DFT results

* Mn1 O12 V5 (P2/c, no. 13): HSE06, on the structure from r²SCAN+U high-frequency dielectric constant 7.79